Formula & Space group & System & Theory & Remark & Result \\
\hline
Y2CuGa & Fm-3m, no. 225 & - & HISS & - & calculated band gap 0.00 eV \\
YAgTe2 & P-421m, no. 113 & Ag_{i}, at the allowed chemical potentials that minimize its formation energy & r2SCAN+rVV10 with HSE06 band edges & - & formation energy with Fermi level in mid gap 0.79 eV \\
Cs2CdCrS4 & Fddd & - & HSE06 & - & calculated band gap 2.38 eV \\
Y2CrFe & R3m, no. 160 & - & r²SCAN & - & net magnetic moment 0.00 μB per atom \\
CdZn4Se2Te3 & R3m & - & PBEsol & - & lowest optical phonon at the zone centre (negative if imaginary) 25.13 cm⁻¹ \\
Ba3Zn8 & Immm, no. 71 & - & r²SCAN & - & states at the Fermi level per eV per atom of its element (Ba 5d) 1.18; states at the Fermi level per eV per atom of its element (Zn 3d) 0.006 \\
Mn2ZrGe2 & - & (100) surface slab, around 8 Å in thickness, indices relative to the ordered structure's axes, outermost Mn exchanged for Ni & HSE06 & doubtful & work function 4.40 eV \\
Ba(OH)2 (barium hydroxide) & P21/c, no. 14 & n-type carriers & HSE06+SOC & - & Seebeck coefficient at 600 K (doping 1e+18 per cm³) -473 μV/K; Seebeck coefficient at 600 K (doping 1e+19 per cm³) -278 μV/K; Seebeck coefficient at 600 K (doping 1e+20 per cm³) -110 μV/K \\
InV2O5 & Cmcm, no. 63 & - & r2SCAN+U & - & elastic constant (C11) 326 GPa; elastic constant (C12) 151 GPa; elastic constant (C13) 118 GPa; elastic constant (C22) 267 GPa; elastic constant (C23) 112 GPa; elastic constant (C33) 239 GPa \\
C14H12ClN5 & P-1 & - & r2SCAN+rVV10 & - & shear modulus 7.1 GPa; Young's modulus 18.1 GPa; Poisson ratio 0.27; density 1.48 g/cm³; hydrostatic bulk modulus 11.6 GPa; universal anisotropy index 1.8 \\
Ag3MnF7 & Cm, no. 8 & - & r2SCAN+U & - & vibrational free energy (50 K) 38 meV/atom; vibrational free energy (100 K) 34 meV/atom; vibrational free energy (200 K) 15 meV/atom; vibrational free energy (298 K) -13 meV/atom; vibrational free energy (600 K) -142 meV/atom; vibrational free energy (1000 K) -371 meV/atom \\
Sc2Pd6Ga & R-3m, no. 166 & - & r²SCAN & - & interband ε2 (3 eV) 14; interband ε2 (5 eV) 6.1 \\